Computed values

Fe2AlB2 MAB phase
functional: SevenNet-l3i5 (machine-learned potential)
unit cell volume (Z = 2): 92.45 Å³
volume per atom: 9.245 Å³

Mn3Cu3Ga2 (R3m)
functional: r2SCAN
unit cell volume (hexagonal axes): 317.8 Å³
number of formula units Z: 3

AgHgSbSe4 (I-4)
functional: r²SCAN+rVV10
unit cell volume: 382.3 Å³
number of atoms in the cell: 14

In4GeO8 (C2/m)
functional: r2SCAN
unit cell volume (Z = 2): 346.1 Å³
volume per atom: 13.31 Å³